Calculations on OsSi3V4 (P-4m2) with r2SCAN yield a net spin moment of 0.00 μ_B/atom.